Simulation summary

Formula & Symmetry & Functional & Result \\
\hline
NbC & P63/mmc & CHGNet 0.3.0 (machine-learned potential) & conventional cell volume 45.83 Å³; number of formula units Z 2 \\
Y$_{3}$Co & Pnma & DFT (r2SCAN) & volume of the conventional unit cell 416.4 Å³; number of formula units Z 4; volume per atom 26.02 Å³ \\
KAgZrTe3 & P21/m & r2SCAN+rVV10 & unit-cell volume 367.0 Å³; number of formula units Z 2 \\
Fe3GaSi2 & P6/mmm & DFT (PBEsol) & volume of the conventional unit cell 78.24 Å³; number of atoms in the cell 6 \\
Sc$_{8}$Pd$_{4}$AgHgIn$_{2}$ & P2/m & SevenNet-l3i5 (machine-learned potential) & unit cell volume 321.7 Å³; number of atoms in the cell 16; volume per atom 20.11 Å³ \\
BaPbC4N4S4 & C2 & PET-OMAD-S (machine-learned potential) & cell volume V 556.7 Å³; number of formula units Z 2 \\
BaGa2O(PO4)2 & C2 & r2SCAN+U & unit cell volume (Z = 2) 368.8 Å³ \\
Sr$_{2}$CuO$_{2}$Se & P4/mmm & hybrid DFT (HSE06) & cell volume 106.6 Å³; number of atoms in the cell 6 \\